DFT results

AgGaHg₂Te₄ (I4̄2m, No. 121) | MACE-MPA-0 (machine-learned potential) | bulk modulus B_0 35 GPa
NbSbO4 (P-1) | r²SCAN | formation energy -2.26 eV per atom
Ta7Cu6 (R-3m), Hf substituting for Ta (12-fold site), 1 in 28 | r²SCAN | substitution energy E_sub 0.06 eV
Hg₂O₄W (C2/c, No. 15) | r²SCAN | conduction-band Fröhlich electron–phonon coupling constant 2.33 | electron polaron binding energy 92 meV | conduction-band polaron mass 1.1 mₑ | hole polaron coupling constant (Froehlich alpha) 2.00 | E_bind of the hole polaron 81 meV | polaron-renormalized hole effective mass 1.0 mₑ
Co₃Ni (Cmmm, No. 65) | r²SCAN | L* (CIELAB colour) 82 | redness (a*) 4 | b* (CIELAB color) 1 | colour coordinate C* (CIELAB) 4
Cu₂MgSnTe₄ (110) (I4̄2m, No. 121), MgSnTe₂-terminated, with Cu₂Te₂ beneath, from the bulk band edges | r²SCAN+rVV10 | surface EA 4.71 eV
Br₄C phase II, at 8 GPa | r²SCAN+rVV10 | electron effective mass m* 1.43 mₑ
BaCa₂Se₃ (P3̄m1, No. 164) | r²SCAN+rVV10 | Ba RMS displacement per axis at 0 K 0.039 angstrom | Ca RMS displacement per axis at 0 K 0.053 angstrom | Se RMS displacement per axis at 0 K 0.044 angstrom
CuZnNiO3 (P21/c) | r²SCAN+U | formation energy -1.18 eV per atom
CuIn₄Pt (I422, No. 97) | GGA-PBEsol | lowest Γ-point phonon frequency excluding acoustic modes (imaginary reported as negative) 74.25 1/cm | phonon-limited in-plane resistivity ρ_ab at room temperature 11.45 uOhm cm | ρ_c (phonon-limited, 300 K) 13.71 uOhm cm | electron-phonon mass enhancement parameter λ 0.498 | electron mean free path λ (300 K) 9.530 nm
hexagonal BN(0001)/rhombohedral YOF(0001) | r²SCAN+rVV10 | separation work 0.313 J/m^2 | minimum distance across the interface d_min 2.84 angstrom | interface dipole potential -0.169 eV
I₇Nb₃Te (P3m1, No. 156) | HSE06+SOC | intrinsic thermopower at 600 K -329 μV K⁻¹ | intrinsic thermopower at 900 K -289 μV K⁻¹
tetragonal Mo₂N(001)/cubic SrTiO₃(100) | r²SCAN+rVV10 | minimum distance across the interface d_min 2.04 angstrom | interface dipole potential -0.336 eV
Fe₇O₁₂Ru (R3, No. 146) | r²SCAN+U | crystallographic density D_x 5.56 g/cm^3 | energy relative to competing phases 40 meV atom⁻¹ | density of states at the Fermi level 0.21 per eV per atom
S₂V (C2/m, No. 12) | r²SCAN+rVV10 | EFG V_zz (V) -5.14 ×10²¹ V/m² | vanadium electric field gradient (EFG) asymmetry parameter 0.02 | magnitude of C_Q(V) 6.47 MHz | highest zero-field quadrupole resonance frequency of the V nuclei 1.39 MHz
Co₂Ga₃Ru (P4/mmm, No. 123) | r²SCAN | Co–Ga nearest-neighbor distance 2.49 angstrom | Ru–Ga nearest-neighbor distance 2.56 angstrom
Au₃Ba₂Si (Pmm2, No. 25) | r²SCAN | spectral width of the indefinite-permittivity range 0.00 eV | average interband contribution to Im(ε) in the 800–2500 nm range 20
Al₈Cr (I4/mmm, No. 139) | r²SCAN | crystallographic density D_x 3.16 g/cm^3
In₆PdSr (P4/mmm, No. 123) | r²SCAN+rVV10 | crystallographic density D_x 7.17 g/cm^3 | energy relative to competing phases 7 meV atom⁻¹ | energy of cohesion 3.20 eV per atom | density of states at the Fermi level 0.30 per eV per atom
orthorhombic BiCrO₃ | r²SCAN+U | crystallographic density D_x 8.80 g/cm^3 | energy relative to competing phases 20 meV atom⁻¹ [observed: BiCrO3 (perovskite, C2/c): density = 8.715 g/cm³ (from unit-cell volume)]
GdNbO₄ (C2/c, No. 15), -1% uniaxial strain along [010] | r²SCAN (remark: doubtful) | electron effective mass m* 1.25 mₑ
Cl₆KSrTl (P3̄1c, No. 163) | r²SCAN+rVV10 | Tl–Cl nearest-neighbor distance 2.61 angstrom | Sr–Cl nearest-neighbor distance 2.89 angstrom | K–Cl nearest-neighbor distance 3.10 angstrom
Mo₇W₅ (P2/m, No. 10) | r²SCAN | N(E_F) 0.51 per eV per atom
Cu₃Se₃TeV (R3m, No. 160) | LDA+U | bulk modulus B_0 40 GPa
AgAlSi3O8 (P-1) | r²SCAN | shear modulus G 28.5 GPa | modulus of elasticity in tension 76.5 GPa | Poisson's ratio σ 0.34 | crystallographic density D_x 3.40 g/cm^3 | bulk modulus of elasticity 73.9 GPa | universal anisotropy factor A_U 2.4
GaCr3TiSe8 (R3m) | r²SCAN | electron effective mass m* 0.51 mₑ
CdHg₂Th (Fm3̄m, No. 225) | r²SCAN | C_abs/V of a small sphere in water (400–700 nm) 18 μm²/μm³ | C_abs/V of a small sphere in water (700–1350 nm) 4.9 μm²/μm³
Ag₂GeSiTe₄ (Aem2, No. 39) | r²SCAN | formation energy 0.00 eV per atom
K₃LiPa₂S₆ (C2/m, No. 12) | r²SCAN+rVV10 shifted to the HSE06 gap | computed absorption onset energy minus bandgap 0.00 eV | photon energy at which the direct absorption coefficient reaches 10 μm⁻¹ 4.73 eV | α at 589 nm (direct transitions only) 0.00 per μm | ideal solar cell efficiency η (thickness L = 0.5 μm, direct absorption) 13.8 %
Pd₃W (P4/mmm, No. 123) | MACE-MPA-0 (machine-learned potential) (remark: without LO-TO splitting) | top zone-centre optical mode 196 1/cm
Sb₂Se (C2/m, No. 12) | r²SCAN+rVV10 | N(E_F) 0.32 per eV per atom
Ca₅Sn (Cmmm, No. 65) | r²SCAN | L* (CIELAB colour) 76 | redness (a*) -3 | b* (CIELAB color) 6 | colour coordinate C* (CIELAB) 6